First-principles data

| crystal | symmetry | method | formation energy [eV per atom] | experimental value |
|---|---|---|---|---|
| H1 Na1 Se1 | P21/m, monoclinic | DFT-LDA | -0.62 | H1 Na1 Se1 (phase not stated): formation enthalpy -27.8 kcal/mol, or -0.402 eV/atom (298 K) |
| CuCd4O(OH)3Cl4 | P3m1 | r²SCAN+rVV10 | -1.21 | - |
| Ir5 V3 | Amm2, orthorhombic | r2SCAN meta-GGA | -0.54 | - |
| Si1 Zr2 | I4/mcm, tetragonal | RPA@r²SCAN | -0.80 | formation enthalpy -50 kcal/mol (CuAl2 type, 298 K) |